Task: estimate the r²SCAN result for ruthenium iridium oxide (RuIrO₄) in I4₁md, tetragonal.
Answer: sizes of spin moments (with spin-orbit coupling, Ru) 0.65 μB